{"formula": "fluorite europous fluoride", "xc": "revPBE", "shear modulus of a randomly oriented polycrystal [GPa]": 26.9, "polycrystalline elastic modulus E [GPa]": 69.7, "Poisson coefficient ν in the isotropic approximation": 0.296, "C11 [GPa]": 102, "C12 [GPa]": 34.3, "C13 [GPa]": 34.3, "measured": "shear modulus = 30.81 GPa (fluorite, 300 K, Hill average, ultrasonic pulse), Poisson's ratio = 0.294 (fluorite, 300 K, Hill average, ultrasonic pulse), C11 = 107.4 GPa (fluorite, single crystal, 300 K, ultrasonic), C12 = 43.4 GPa (fluorite, single crystal, 300 K, ultrasonic)"}